Simulation summary

Compound  Symmetry  Functional  Result
triclinic AgBa₂₄N₈F₂₃  P1  r2SCANh  cell volume 1287 Å³; number of formula units Z 1
monoclinic SnNa₂Te₄  P2₁/c  r2SCAN  cell volume (28 atoms) 1023 Å³; volume per atom 36.54 Å³
Be2(BH4)F3  P-1  r2SCAN+rVV10  cell volume 191.2 Å³; number of formula units Z 2; volume per atom 9.560 Å³
orthorhombic Zn₂MgTe₃  Pmn2₁  PBEsol  cell volume (Z = 2) 355.5 Å³